Calculated properties

ScMnP (P-62m) was studied in r2SCAN + spin-orbit coupling, where its local orbital moment on Sc for spin quantisation along the c axis equals -0.003 Bohr magnetons.

Ti2Fe4Al3 (P-3m1) was studied in r2SCAN + spin-orbit coupling, where its local orbital moment on Ti for spin quantisation along the c axis equals -0.006 Bohr magnetons and its Ti orbital magnetic moment (spin quantization axis along a) equals 0.000 Bohr magnetons.

Within r2SCAN + spin-orbit coupling, MnIr3 (Pmmn) is found to have a Mn orbital magnetic moment (spin quantization axis along a) of 0.088 Bohr magnetons and a local orbital moment on Mn for spin quantisation along the c axis of 0.080 Bohr magnetons.

Within r2SCAN + spin-orbit coupling, TaCoIr (P63/mmc) is found to have a local orbital moment on Ta for spin quantisation along the c axis of -0.009 Bohr magnetons, a Ta orbital magnetic moment (spin quantization axis along a) of -0.008 Bohr magnetons and a Co orbital magnetic moment (spin quantization axis along a) of 0.058 Bohr magnetons.

AgTi2S4 (Fd-3m) was studied in r2SCAN + spin-orbit coupling, where its Ti orbital magnetic moment (spin quantization axis along a) equals -0.007 Bohr magnetons.

Within r2SCAN + spin-orbit coupling, VFeZn (I4mm) is found to have a local orbital moment on V for spin quantisation along the c axis of -0.025 Bohr magnetons and a V orbital magnetic moment (spin quantization axis along a) of -0.027 Bohr magnetons.

CdFe2I2Br6 (P-3) was studied in r2SCAN + spin-orbit coupling, where its Fe orbital magnetic moment (spin quantization axis along a) equals 0.113 Bohr magnetons.

Within r2SCAN + spin-orbit coupling, Li2CoO3 (C2/m) is found to have a m_orb(Co) for M ∥ [1 0 −0.85] of -0.007 Bohr magnetons and an orbital magnetic moment of cobalt with spins along the b axis of 0.045 Bohr magnetons.